| Formula | Method | Remark | Result |
|---|---|---|---|
| a-As46Ge21Se33 | r2SCAN+rVV10 | a learned potential made the glass | harmonic c_V at 100 K 0.218 kJ/(kg K); harmonic c_V at 150 K 0.267 kJ/(kg K); harmonic c_V at 200 K 0.291 kJ/(kg K); harmonic c_V at 250 K 0.303 kJ/(kg K); harmonic c_V at 300 K 0.311 kJ/(kg K); harmonic c_V at 400 K 0.319 kJ/(kg K) |
| amorphous 48.4HfO2-41.8ZrO2-9.9Y2O3 (mol%) | r2SCAN+rVV10 | a learned potential made the glass | harmonic c_V at 100 K 0.142 kJ/(kg K); harmonic c_V at 150 K 0.217 kJ/(kg K); harmonic c_V at 200 K 0.275 kJ/(kg K); harmonic c_V at 250 K 0.317 kJ/(kg K); harmonic c_V at 300 K 0.348 kJ/(kg K); harmonic c_V at 400 K 0.387 kJ/(kg K) |
| amorphous 82.7HfO2-12.6BaO-4.7Al2O3 (mol%) | r2SCAN+rVV10 | a learned potential made the glass | harmonic c_V at 100 K 0.125 kJ/(kg K); harmonic c_V at 150 K 0.182 kJ/(kg K); harmonic c_V at 200 K 0.226 kJ/(kg K); harmonic c_V at 250 K 0.260 kJ/(kg K); harmonic c_V at 300 K 0.285 kJ/(kg K); harmonic c_V at 400 K 0.317 kJ/(kg K) |
| amorphous 26.1Al2O3-39.2SiO2-30.1MgO-4.6P2O5 (mol%) | r2SCAN+rVV10 | a learned potential made the glass | harmonic c_V at 100 K 0.258 kJ/(kg K); harmonic c_V at 150 K 0.428 kJ/(kg K); harmonic c_V at 200 K 0.572 kJ/(kg K); harmonic c_V at 250 K 0.689 kJ/(kg K); harmonic c_V at 300 K 0.784 kJ/(kg K); harmonic c_V at 400 K 0.920 kJ/(kg K) |
| amorphous Nb55Hf45 oxide | r2SCAN+rVV10 | a learned potential made the glass | harmonic c_V at 100 K 0.151 kJ/(kg K); harmonic c_V at 150 K 0.226 kJ/(kg K); harmonic c_V at 200 K 0.285 kJ/(kg K); harmonic c_V at 250 K 0.329 kJ/(kg K); harmonic c_V at 300 K 0.362 kJ/(kg K); harmonic c_V at 400 K 0.405 kJ/(kg K) |
| amorphous 67.5HfO2-13.2Al2O3-9.9Y2O3-9.3La2O3 (mol%) | r2SCAN+rVV10 | a learned potential made the glass | harmonic c_V at 500 K 0.390 kJ/(kg K); harmonic c_V at 600 K 0.403 kJ/(kg K) |
| a-Si0.61Y0.39O1.161N0.429 | r2SCAN+rVV10 | a learned potential made the glass | harmonic c_V at 100 K 0.204 kJ/(kg K); harmonic c_V at 150 K 0.320 kJ/(kg K); harmonic c_V at 200 K 0.414 kJ/(kg K); harmonic c_V at 250 K 0.491 kJ/(kg K); harmonic c_V at 300 K 0.552 kJ/(kg K); harmonic c_V at 400 K 0.642 kJ/(kg K) |
| amorphous Ni74B26 | r²SCAN | a learned potential made the glass | harmonic c_V at 500 K 0.504 kJ/(kg K); harmonic c_V at 600 K 0.514 kJ/(kg K) |
| a-Ge12As7S81 | r2SCAN+rVV10 | a learned potential made the glass | harmonic c_V at 500 K 0.594 kJ/(kg K); harmonic c_V at 600 K 0.603 kJ/(kg K) |
| amorphous 59.5Al2O3-19.8HfO2-14.9ZrO2-5.8Y2O3 (mol%) | r2SCAN+rVV10 | a learned potential made the glass | harmonic c_V at 500 K 0.685 kJ/(kg K); harmonic c_V at 600 K 0.717 kJ/(kg K) |
| an amorphous solid of 65.0% SiO2, 5.0% B2O3, 17.6% K2O, 7.5% CaO, 4.9% MgO by moles | r2SCAN+rVV10 | a learned potential made the glass | harmonic c_V at 500 K 0.929 kJ/(kg K); harmonic c_V at 600 K 0.979 kJ/(kg K) |
| amorphous 67.9ZrO2-19.1Ta2O5-4.3Nb2O5-8.6TiO2 (mol%) | r2SCAN+rVV10 | a learned potential made the glass | harmonic c_V at 100 K 0.156 kJ/(kg K); harmonic c_V at 150 K 0.241 kJ/(kg K); harmonic c_V at 200 K 0.307 kJ/(kg K); harmonic c_V at 250 K 0.356 kJ/(kg K); harmonic c_V at 300 K 0.392 kJ/(kg K); harmonic c_V at 400 K 0.439 kJ/(kg K) |
| a-Sb34Ge15Se51 | r2SCAN+rVV10 | a learned potential made the glass | harmonic c_V at 500 K 0.266 kJ/(kg K); harmonic c_V at 600 K 0.267 kJ/(kg K) |
| a-Ge32Se43S25 | r2SCAN+rVV10 | a learned potential made the glass | harmonic c_V at 500 K 0.370 kJ/(kg K); harmonic c_V at 600 K 0.374 kJ/(kg K) |
| Co86B7Zr7 metallic glass | r²SCAN | a learned potential made the glass | harmonic c_V at 500 K 0.415 kJ/(kg K); harmonic c_V at 600 K 0.420 kJ/(kg K) |
| amorphous 44.6SiO2-20.5Y2O3-34.9HfO2 (mol%) | r2SCAN+rVV10 | a learned potential made the glass | harmonic c_V at 100 K 0.170 kJ/(kg K); harmonic c_V at 150 K 0.254 kJ/(kg K); harmonic c_V at 200 K 0.319 kJ/(kg K); harmonic c_V at 250 K 0.370 kJ/(kg K); harmonic c_V at 300 K 0.409 kJ/(kg K); harmonic c_V at 400 K 0.463 kJ/(kg K) |